Simulation summary

Q: What does B3LYP give for La16Bi16O47S (P1)?
A: The unit-cell volume (80 atoms) is 1634 Å³ and the volume per atom is 20.42 Å³.